First-principles data

Calculations on Ni4YGe(10-10) surface (P6_222) with RPBE yield a non-dissociative N2 adsorption energy with the RPBE functional of -1.13 eV.